compound; space group; functional; root mean square displacement (RMSD) of Y along the crystallographic a axis at 298 K [Å]; Y rms displacement from equilibrium along b, ⟨u_b²⟩^(1/2), at 298 K [Å]; u_rms,∥c(Y, 298 K) [Å]; root mean square displacement (RMSD) of P along the crystallographic a axis at 298 K [Å]; P rms displacement from equilibrium along b, ⟨u_b²⟩^(1/2), at 298 K [Å]; u_rms,∥c(P, 298 K) [Å]
YPSe2S2; #2; r2SCAN+rVV10; 0.103; 0.123; 0.145; 0.103; 0.110; 0.131